First-principles data

At the PBEsol+DMFT level, CoCu5 [P2/m] shows an electronic heat capacity coefficient γ of 52.338 mJ/(mol K²).
At the r2SCAN level, NaBa3PdO6 [R-3c] shows an energy above hull of 0.0 meV/atom, a cohesive energy of 4.63 eV/atom, a states at Fermi level of 0.60 per eV per atom, an unenhanced Sommerfeld coefficient of 15.5 mJ/(mol K²) and a density of 6.04 g/cm³.
According to r2SCAN, Ba2PtIn7 [P-4m2] has an energy above hull of 74 meV/atom, a cohesive energy of 3.19 eV/atom, a states at Fermi level of 0.44 per eV per atom, an unenhanced Sommerfeld coefficient of 10.3 mJ/(mol K²), a density of 7.39 g/cm³ and a formation energy with spin-orbit coupling of -0.530 eV/atom.
According to r2SCAN, HfNb2As [Cmcm] has an energy above hull of 42 meV/atom, a cohesive energy of 6.15 eV/atom, a states at Fermi level of 0.43 per eV per atom, an unenhanced Sommerfeld coefficient of 4.08 mJ/(mol K²), a density of 9.94 g/cm³ and a formation energy with spin-orbit coupling of -0.626 eV/atom.
At the PET-OMAD-S (machine-learned potential) level, famatinite-type In<sub>3</sub>GaAs<sub>4</sub> shows a lowest optical phonon at the zone centre (negative if imaginary) of 50.55 cm⁻¹, a mean linear thermal expansion coefficient at 300 K of 5.702 10⁻⁶/K, a mean Grüneisen parameter at 300 K of 0.642, a heat capacity at constant pressure at 300 K of 190.32 J/(mol K) and an entropy at 298.15 K of 307.84 J/(mol K).
At the r2SCAN, harmonic level, Ag<sub>2</sub>ZnSiS<sub>4</sub> [P1] shows a ratio of the lowest phonon gap's upper edge to its lower (1 if there is no gap) by r2SCAN of 1.11, a zero-point energy by r2SCAN of 40.1 meV per atom and a vibrational entropy at 298 K by r2SCAN of 264.0 J/(mol K).
At the r2SCAN, quasi-harmonic to first order, at constant pressure, with the electrons' part, if any level, Sc3AlSi2 [Immm] shows a heat capacity at constant pressure at 300 K by r2SCAN of 138.6 J/(mol K).
According to r2SCAN, yttrium manganese nickel arsenide (Y<sub>2</sub>MnNi<sub>3</sub>As<sub>4</sub>) [P-4m2] has an energy above hull of 113 meV/atom, a cohesive energy of 4.51 eV/atom, a states at Fermi level of 0.37 per eV per atom, an unenhanced Sommerfeld coefficient of 8.6 mJ/(mol K²) and a density of 7.13 g/cm³.
According to a learned potential, harmonic, on a structure that the potential relaxed and DFT didn't, intermetallic V<sub>6</sub>RhCu [Pm-3] has a ratio of the lowest phonon gap's upper edge to its lower (1 if there is no gap) by a learned potential of 1, a zero-point energy by a learned potential of 38.4 meV per atom and a vibrational entropy at 298 K by a learned potential of 217.6 J/(mol K).
At the r2SCAN+rVV10 level, Re<sub>2</sub>O<sub>5</sub>(SO<sub>4</sub>)<sub>2</sub> [Pba2] shows an isochoric heat capacity (50 K) of 51 J/(mol K), an isochoric heat capacity (100 K) of 119 J/(mol K), an isochoric heat capacity (200 K) of 216 J/(mol K), an isochoric heat capacity (298 K) of 275 J/(mol K), an isochoric heat capacity (600 K) of 364 J/(mol K) and an isochoric heat capacity (1000 K) of 398 J/(mol K).
At the r2SCAN level, titanium tantalum nitride (Ti<sub>7</sub>TaN<sub>8</sub>) [Fm-3m] shows an isochoric heat capacity (50 K) of 26 J/(mol K), an isochoric heat capacity (100 K) of 104 J/(mol K), an isochoric heat capacity (200 K) of 227 J/(mol K), an isochoric heat capacity (298 K) of 298 J/(mol K), an isochoric heat capacity (600 K) of 368 J/(mol K) and an isochoric heat capacity (1000 K) of 387 J/(mol K).
At the PET-OMAD-S (machine-learned potential) level, hafnium palladium silicide (HfPdSi) [P-62m] shows a lowest optical phonon at the zone centre (negative if imaginary) of 99.17 cm⁻¹, a mean linear thermal expansion coefficient at 300 K of 9.366 10⁻⁶/K, a mean Grüneisen parameter at 300 K of 1.908, a heat capacity at constant pressure at 300 K of 69.99 J/(mol K) and an entropy at 298.15 K of 96.30 J/(mol K).
At the r2SCAN level, iron cobalt antimonide (FeCoSb<sub>6</sub>) [C2/m] shows an energy above hull of 26 meV/atom, a cohesive energy of 3.13 eV/atom, a states at Fermi level of 0.05 per eV per atom, an unenhanced Sommerfeld coefficient of 0.96 mJ/(mol K²), a density of 7.41 g/cm³ and a formation energy with spin-orbit coupling of -0.041 eV/atom.
According to PBEsol+DMFT, Ta3Ir2PdGaAl2 [Amm2] has an electronic heat capacity coefficient γ of 10.728 mJ/(mol K²).
According to r2SCAN, intermetallic SrMg<sub>2</sub>Au<sub>4</sub> [I4/mmm] has an energy above hull of 22 meV/atom, a cohesive energy of 3.37 eV/atom, a states at Fermi level of 0.22 per eV per atom, an unenhanced Sommerfeld coefficient of 3.57 mJ/(mol K²), a density of 10.69 g/cm³ and a formation energy with spin-orbit coupling of -0.667 eV/atom.
At the r2SCAN+rVV10 level, magnesium zinc tin selenide (MgZnSnSe<sub>4</sub>) [I-4] shows a vibrational entropy (50 K) of 39.2 J/(mol K), a vibrational entropy (100 K) of 99.4 J/(mol K), a vibrational entropy (200 K) of 194.6 J/(mol K), a vibrational entropy (298 K) of 258.3 J/(mol K), a vibrational entropy (600 K) of 376.6 J/(mol K) and a vibrational entropy (1000 K) of 464.8 J/(mol K).
At the PBEsol+DMFT level, intermetallic Ti<sub>4</sub>NbCo<sub>5</sub> [P4/mmm] shows an electronic heat capacity coefficient γ of 53.20 mJ/(mol K²).
According to r2SCAN, intermetallic ScHf<sub>2</sub>Ni<sub>3</sub> [P4/mmm] has an energy above hull of 62 meV/atom, a cohesive energy of 5.55 eV/atom, a states at Fermi level of 0.66 per eV per atom, an unenhanced Sommerfeld coefficient of 9.30 mJ/(mol K²), a density of 10.04 g/cm³ and a formation energy with spin-orbit coupling of -0.436 eV/atom.
At the PBEsol+DMFT level, strontium ruthenium nitride (SrRuN<sub>3</sub>) [Cmcm] shows an electronic heat capacity coefficient γ of 4.680 mJ/(mol K²).
According to r2SCAN, barium tantalum nitride (Ba<sub>2</sub>TaN<sub>3</sub>) [C2/c] has an isochoric heat capacity (50 K) of 42.0 J/(mol K), an isochoric heat capacity (100 K) of 76.2 J/(mol K), an isochoric heat capacity (200 K) of 108.6 J/(mol K), an isochoric heat capacity (298 K) of 124.2 J/(mol K), an isochoric heat capacity (600 K) of 141.0 J/(mol K) and an isochoric heat capacity (1000 K) of 146.4 J/(mol K).
According to PBEsol+DMFT, ZrCoBC [P4/nmm] has an electronic heat capacity coefficient γ of 2.756 mJ/(mol K²).
At the PBEsol+DMFT level, cesium cobalt sulfide (CsCoS<sub>2</sub>) [Immm] shows an electronic heat capacity coefficient γ of 22.464 mJ/(mol K²).
According to r2SCAN, Ba2LaPd4Sn3 [P-4m2] has an energy above hull of 58 meV/atom, a cohesive energy of 4.22 eV/atom, a states at Fermi level of 0.54 per eV per atom, an unenhanced Sommerfeld coefficient of 12.8 mJ/(mol K²), a density of 7.68 g/cm³ and a formation energy with spin-orbit coupling of -0.797 eV/atom.
At the PBEsol+DMFT level, Co3Ni [P63/mmc] (-2.4% uniaxial strain along [1-100]) shows an electronic heat capacity coefficient γ of 80.48 mJ/(mol K²).